DFT results

1. Heusler YAg₂In: LDA+U volume of the unit cell 314.1 Å³, number of formula units Z 4
2. BaPb₃Sb₂O [No. 107]: r2SCAN0+SOC unit-cell volume 418.8 Å³, number of atoms in the cell 14, volume per atom 29.91 Å³
3. rock-salt ScN [Fm-3m]: DFT-PBEsol unit cell volume 89.04 Å³, number of atoms in the cell 8
4. Mn₅B₂ [No. 15]: DFT-r2SCAN (remark: doubtful) unit cell volume 312.2 Å³, number of formula units Z 4, volume per atom 11.15 Å³
5. Sc₆Te₄S [No. 12]: DFT-r2SCAN conventional cell volume (Z = 2) 552.7 Å³, volume per atom 25.12 Å³
6. SrBiS₂F [No. 129]: rev-vdW-DF2 volume of the unit cell 233.6 Å³, number of formula units Z 2
7. BaFeAl₄ [No. 51]: DFT-r2SCAN unit cell volume (12 atoms) 253.8 Å³
8. TiHfZn4 [F-43m]: DFT-HSE06 volume of the conventional unit cell (24 atoms) 381.7 Å³